Calculated properties

Mo2Ba3O9 [R-3c], conduction-band electrons by HSE06+SOC -> Seebeck coefficient at 300 K (doping 1e+18 per cm³) -725 μV/K, Seebeck coefficient at 300 K (doping 1e+19 per cm³) -526 μV/K, Seebeck coefficient at 300 K (doping 1e+20 per cm³) -327 μV/K, Seebeck coefficient at 300 K (doping 1e+21 per cm³) -119 μV/K
AlRb6Sb3 [P21/m], hole transport by HSE06+SOC -> Seebeck coefficient at 300 K (doping 1e+18 per cm³) 538 μV/K, Seebeck coefficient at 300 K (doping 1e+19 per cm³) 341 μV/K, Seebeck coefficient at 300 K (doping 1e+20 per cm³) 156 μV/K